At the r²SCAN+U+rVV10 shifted to the HSE06 gap level, CrHBr4 in No. 15 shows a refractive index n along [010] at λ = 589 nm of 2.02, an index of refraction at 589 nm for light polarized 33° from the c-axis of 2.07 and a refractive index n at 37° from [100] (λ = 589 nm) of 2.21.
According to r²SCAN shifted to the HSE06 gap, sodium metaniobate (NaNbO3) in No. 31 has a refractive index for 589 nm light polarised parallel to the a-axis of 2.27, a refractive index n along [010] at λ = 589 nm of 2.26 and a refractive index n_c at 589 nm of 2.19.
At the r²SCAN shifted to the HSE06 gap level, Li2InSbS4 in No. 10 shows an index of refraction at 589 nm for light polarized 9° from the c-axis of 3.11, a refractive index n along [010] at λ = 589 nm of 3.42 and a 589 nm index of refraction with vibration direction approximately normal to (100) of 3.73.
According to r²SCAN shifted to the HSE06 gap, Sc2(SO3)3 in No. 176 has a RI at 589 nm (polarization ⊥ c) of 1.71 and a refractive index n_c at 589 nm of 1.79.